Computed values

| crystal | space group | theory | result |
|---|---|---|---|
| CdSnPSb | I212121 | r²SCAN | lowest q = 0 optical phonon frequency ν_opt (minus sign if imaginary) 44.94 cm^-1; mean coefficient of linear thermal expansion at room temperature 5.374 10⁻⁶/K; average Grüneisen parameter at room temperature 0.634; constant-pressure heat capacity (Cp) at room temperature 94.52 J/(mol K); entropy at 298.15 K 156.64 J/(mol K) |
| intermetallic Li7Mg2 | P-31m | r²SCAN, harmonic | ratio of the frequencies just above and just below the lowest phonon gap in r2SCAN (1 for a gapless spectrum) 1; r2SCAN ZPE 40.9 meV atom⁻¹; harmonic vibrational entropy at 298 K from r2SCAN 239.4 J/(mol K) |